Simulation summary

B5 Ca3 Cl1 H2 Na2 O18 S2 [C2/c], v_Cl center by DD-RSH-CAM => (+/−) transition level above the valence band 6.98 eV, (+/−) transition level below the conduction band 3.07 eV
O3 Sr1 Zn2 [Immm], F_O center, 2c position, (x, y, z) = (0.5, 0.5, 0) by HSE06 => (+/0) donor level above the valence band 2.97 eV, (+/0) donor level below the conduction band 0.01 eV
monoclinic hafnium oxide, N_O center by r²SCAN (remark: N_O(+5) may not be converged) => (5+/4+) transition level above the valence band -0.15 eV
BaHf(PO4)2 [C2/m], K on Ba's site by HSE06 (remark: further charges may be stable) => (0/−) acceptor level above the valence band 0.65 eV, (0/−) acceptor level below the conduction band 6.17 eV
NaSn2(PO4)3 [R-3c], Sn on Na's site by r2SCAN with HSE06 band edges (remark: further charges may be stable) => (3+/2+) triple donor level above the valence band 0.59 eV, (3+/2+) triple donor level below the conduction band 4.77 eV, (2+/+) double donor level above the valence band 0.73 eV, (2+/+) double donor level below the conduction band 4.63 eV
Ca1 S4 Sc2 [Pnma], Li_Ca center by HSE06 (remark: further charges may be stable) => (0/−) acceptor level above the valence band 0.03 eV, (0/−) acceptor level below the conduction band 2.24 eV
rock-salt rubidium hydride, Cuᵢ center by r2SCAN+rVV10 with HSE06 band edges => (3+/2+) triple donor level above the valence band 0.11 eV, (3+/2+) triple donor level below the conduction band 3.79 eV, (2+/+) double donor level above the valence band 0.37 eV, (2+/+) double donor level below the conduction band 3.54 eV, (+/0) donor level above the valence band 3.79 eV, (+/0) donor level below the conduction band 0.12 eV
Ba4 S3 Se1 [Cmmm], K_Ba center, Wyckoff position 4g (0.24, 0, 0) by r2SCAN+rVV10 with HSE06 band edges (remark: further charges may be stable) => (0/−) acceptor level above the valence band 0.55 eV, (0/−) acceptor level below the conduction band 2.44 eV
barium hexaselenohypodiphosphate (Ba₂P₂Se₆) [P2₁/c], N_Se center, 4e (0.15, 0.2, 0.96) by r2SCAN+rVV10 with HSE06 band edges => (+/0) donor level above the valence band 0.24 eV, (+/0) donor level below the conduction band 2.89 eV, (0/−) acceptor level above the valence band 0.90 eV, (0/−) acceptor level below the conduction band 2.23 eV
AgCu2PS4 [I-42m], Mg on Cu's site by r2SCAN with HSE06 band edges (remark: further charges may be stable) => (+/−) transition level above the valence band 1.98 eV, (+/−) transition level below the conduction band 0.55 eV
Al2 As3 Ga1 [Cc], C_As center, Wyckoff position 4a (0.37, 0.25, 0.63) by HSE06 => (0/−) acceptor level above the valence band 0.05 eV, (0/−) acceptor level below the conduction band 2.03 eV
Al2 Ga3 P3 S3 [Pmm2], Mg_Al center by DD-RSH-CAM (remark: further charges may be stable) => (0/−) acceptor level above the valence band 0.87 eV, (0/−) acceptor level below the conduction band 2.09 eV